Simulation summary

Q: What does PET-OMat-S (machine-learned potential) give for Cd$_2$Hg$_2$SeTe$_3$ [P3m1, No. 156]?
A: The volume of the conventional unit cell (8 atoms) is 281.0 Å³.

Task: estimate the r²SCAN+rVV10 result for Ru2WO7 [P21].
Answer: volume of the conventional unit cell (Z = 4) 436.4 Å³ and volume per atom 10.91 Å³

Task: estimate the r²SCAN+rVV10+SOC result for Tl$_2$Pb$_2$S$_3$ [C2/m, No. 12].
Answer: volume of the conventional unit cell (14 atoms) 385.5 Å³

Q: What does revPBE give for ScLuO$_3$ [P3m1, No. 156]?
A: The volume of the conventional unit cell is 62.42 Å³ and the number of formula units Z is 1.

Q: What does r²SCAN+rVV10 give for CsCuTiSeS2 [Pnma]?
A: The volume of the conventional unit cell (24 atoms) is 562.8 Å³.

Q: What does GGA-PBEsol give for FeCu [P4/mmm, No. 123]?
A: The volume of the conventional unit cell (Z = 1) is 22.55 Å³ and the volume per atom is 11.28 Å³.

Q: What does optB88-vdW give for SbScSe$_2$Te [R3m, No. 160]?
A: The volume of the conventional unit cell (hexagonal axes) is 422.8 Å³ and the number of atoms in the cell is 15.

Task: estimate the r²SCAN result for Cs$_3$KS$_2$ [P-4m2, No. 115].
Answer: volume of the conventional unit cell 257.1 Å³ and number of formula units Z 1

Q: What does r²SCAN give for Pd$_3$Pt$_3$AlIn [C2/m, No. 12]?
A: The volume of the conventional unit cell is 245.8 Å³ and the number of atoms in the cell is 16.

Q: What does r²SCAN+D3(BJ) give for ZrSeTe [P2/m, No. 10]?
A: The volume of the conventional unit cell is 170.3 Å³ and the number of atoms in the cell is 6.

Task: estimate the r²SCAN result for ZrNb$_3$Ir$_6$ [P2$_1$/m, No. 11].
Answer: volume of the conventional unit cell (Z = 2) 316.0 Å³ and volume per atom 15.80 Å³

Task: estimate the r²SCAN+U+rVV10 result for Ag$_5$CrBr$_8$ [Cmmm, No. 65].
Answer: volume of the conventional unit cell (Z = 2) 726.6 Å³ and volume per atom 25.95 Å³